Simulation summary

Compound, Space group, Case, Theory, Remark, Result
monoclinic CuIrS₂, P2₁/m, -, r²SCAN, -, calculated bandgap 1.13 eV
trigonal BaSr₂ZnSi₂O₈, P-3m1, -, rigid-ion Morse (force field), -, lowest zone-centre optic mode frequency (negative when imaginary) 47.99 cm-1
Bi2Ge2O7, Fd-3m, (331) surface, r²SCAN, may be polar, surface formation energy 0.71 J/m^2
monoclinic Ca₃RhSn₃(110) slab, C2/m, 8.4 Å slab, r2SCAN+rVV10, doubtful: it includes the strain energy of another functional's geometry, surface formation energy 1.00 J/m^2
tetragonal AgInGeTe₄, I-4, -, HSE06 + SOC, -, σ_aa/τ at zero doping and T = 600 K 8.6e-05 ×10¹⁸ per Ω m s; σ_aa/τ at zero doping and T = 900 K 0.0065 ×10¹⁸ per Ω m s; σ_cc/τ at zero doping and T = 600 K 9.5e-05 ×10¹⁸ per Ω m s; σ_cc/τ at zero doping and T = 900 K 0.0070 ×10¹⁸ per Ω m s
cotunnite-type calcium hydride, Pnma, free holes, r2SCAN + SOC, -, largest ratio of power factor to scattering time at 300 K 15 ×10¹⁰ W/(m K² s); largest ratio of power factor to scattering time at 600 K 33 ×10¹⁰ W/(m K² s); largest ratio of power factor to scattering time at 900 K 49 ×10¹⁰ W/(m K² s)
a-Ge₃₀As₁₆S₅₄, -, -, r2SCAN+D3, a learned potential made the glass, calculated E_gap (excl. tail states) 1.954 eV
orthorhombic YMoSi, Pnma, -, r²SCAN, -, average Bader charge of Y 1.56 e; average Bader charge of Mo -0.18 e; average Bader charge of Si -1.38 e
orthorhombic InSbTe₃, Pnma, "two-dimensional crystal, 1L nanosheet", BEEF-vdW, -, CBM effective mass 0.74 mₑ
rhombohedral KLiNb₂O₆, R3, -, MACE-MPA-0+D3(BJ) (machine-learned potential), -, V/N 12.7 A^3/atom
monoclinic LiVSeS₂, Cm, -, HSE, -, a-axis lattice constant 12.62 Å; lattice constant b 3.731 Å; c 5.667 Å; crystal density 2.814 g/cm3; mean nearest-neighbour (NN) spacing 2.201 Å; mean nearest-neighbor distance d_NN(Se) 2.165 Å
trigonal DyCrTeO₆, P-31c, -, r2SCAN+U, -, average chromium spin moment with its induced spin polarisation included 3 Bohr magnetons
rhombohedral K₂PbSnBr₆, R3, -, r2SCAN+rVV10, -, "electron DOS mass m_de 2.1 mₑ; conduction band effective density of states N_c at 300 K 7.4e+19 cm⁻³; energy difference between the first and second conduction bands 0.00 eV; effective mass of a hole (m*_h) 0.40 mₑ; m*_DOS,h 0.38 mₑ; effective density of states in the valence band at 300 K 5.8e+18 cm⁻³"
cubic Li₁₃Ag₃, Pm-3m, temperature: 300, "self-consistent phonons (a learned potential corrected by r2SCAN, on DFT's structure as the potential relaxed it when warm)", -, "minimum static SCPH frequency in the supercell at 300 K with a machine-learned potential corrected to r2SCAN 20 cm-1; SCPH static frequency of the lowest cell-doubling phonon at 300 K with an r2SCAN-corrected MLIP 27 cm-1; static SCPH frequency of the lowest zone-center optical mode at 300 K using an r2SCAN-corrected MLIP 20 cm-1; anharmonicity score σ^A with quantum zero-point fluctuations at 300 K from SCPH using an r2SCAN-corrected machine-learned potential 0.34; SCPH volume V at T = 300 K with an interatomic potential corrected to the r2SCAN level 18.24 A^3/atom; F_vib(300 K, SCPH, r2SCAN-corrected MLIP) -7.4 meV/atom"
tetragonal LaRuPdGe₂, I-4m2, -, r²SCAN, -, average Bader charge of La 1.56 e; average Bader charge of Ru -0.49 e; average Bader charge of Pd -0.61 e; average Bader charge of Ge -0.23 e
tetragonal CaZrV₂O₈, I-4m2, -, r²SCAN, -, ΔH_f -3.10 eV atom⁻¹
trigonal Sr₉O₆N₂, P-31m, -, HSE, -, ΔH_f -2.04 eV atom⁻¹
tetragonal Sc₅Pd₄Cu, P4/mmm, -, r²SCAN, -, average Bader volume per Sc atom 11.0 Å3; average Bader volume per Pd atom 24.9 Å3; average Bader volume per Cu atom 22.2 Å3
rhombohedral cadmium bromide, R-3m, -, r2SCAN+rVV10, -, layer exfoliation energy 12.3 meV/Å²; E_exf per atom 56 meV/atom; single-layer ionisation potential 7.59 eV; 1L electron affinity 3.61 eV; layer thickness between outermost atomic planes 3.14 Å
orthorhombic Cs₂NaAlBi₂, Ibam, -, r²SCAN, -, magnetization M 0.00 Bohr magnetons per atom
monoclinic Sr₃Au₄Al₂, C2/m, -, GGA-PBEsol, -, Debye temperature derived from elastic moduli 170.6 K
tetragonal Li₂NpCl₆, P4₂/mnm, -, r2SCAN+U, -, magnetization M 0.00 Bohr magnetons per atom
"Si₀.₄₆₈₇₅Ge₀.₄₀₆₂₅Sn₀.₁₂₅/Ge heterostructure, strained to Ge (001)", -, -, HSE06 + SOC, -, calculated band gap E_g of Ge 0.716 eV
tetragonal ordered Mg₀.₂₅Zn₀.₇₅Pd, P4/mmm, -, GGA-PBEsol, -, V/N 14.1 A^3/atom